Task: estimate the optB86b-vdW result for P2 Sc1 Si2 Zr1 (P4mm).
Answer: cell volume (Z = 1) 102.8 Å³

Task: estimate the r2SCAN result for Rh3Ag2In (P4/mmm).
Answer: unit cell volume 95.52 Å³, number of formula units Z 1 and volume per atom 15.92 Å³